Computed values

Be$_{2}$CaGe$_{2}$Rh$_{4}$ (I4/mmm)
functional: r²SCAN
volume of the unit cell (Z = 2): 261.7 Å³

STe$_{3}$V$_{2}$ (P-3m1)
functional: r2SCAN+rVV10
unit-cell volume: 287.5 Å³
number of atoms in the cell: 12